Computed values

When CaSnS2 [P21/m] is calculated with r²SCAN+rVV10, the CV at 50 K is 29.2 J/(mol K), the CV at 100 K is 62.4 J/(mol K), the CV at 200 K is 87.2 J/(mol K), the CV at 298 K is 93.6 J/(mol K), the CV at 600 K is 98.4 J/(mol K) and the CV at 1000 K is 99.2 J/(mol K).

When tetragonal YScTi [I4mm, #107] is calculated with PBEsol+DMFT, the γ is 12.885 mJ/(mol K²).

We ran PBEsol+DMFT on monoclinic ordered W0.8Mo0.2Si2 [C2/m, #12] and found that its γ is 0.519 mJ/(mol K²).

We ran PBEsol+DMFT on tetragonal Mo2Co3Pt2Ni [I-4m2, #119] and found that its γ is 18.480 mJ/(mol K²).